| Compound | Symmetry | Method | Result |
|---|---|---|---|
| VSi4 | #229 | MACE-MPA-0 (machine-learned potential) | unit-cell volume (10 atoms) 158.2 Å³ |
| BaPb2Cl6 | #189 | r2SCAN+rVV10 | volume of the conventional unit cell (9 atoms) 238.5 Å³; volume per atom 26.50 Å³ |